First-principles data

Interstitial O in non-crystalline Zr<sub>16.67</sub>Si<sub>16.67</sub>O<sub>66.67</sub> (at.%) was studied in HSE06 (remark: this method failed its lab check; a learned potential made the glass), where its standard deviation of the thermodynamic transition level ε(+1/0) with respect to the VBM, over sites equals 0.20 eV, its standard deviation of the thermodynamic transition level ε(0/-1) with respect to the VBM, over sites equals 0.21 eV, its standard deviation of the thermodynamic transition level ε(-1/-2) with respect to the VBM, over sites equals 0.49 eV and its standard deviation of the thermodynamic transition level ε(0/-2) with respect to the VBM, over sites equals 0.26 eV.
Interstitial B in amorphous Al2O3 was studied in HSE06 (remark: this method failed its lab check; a learned potential made the glass), where its standard deviation of the thermodynamic transition level ε(+3/+2) with respect to the VBM, over sites equals 0.34 eV, its standard deviation of the thermodynamic transition level ε(+2/+1) with respect to the VBM, over sites equals 0.57 eV and its standard deviation of the thermodynamic transition level ε(+3/+1) with respect to the VBM, over sites equals 0.39 eV.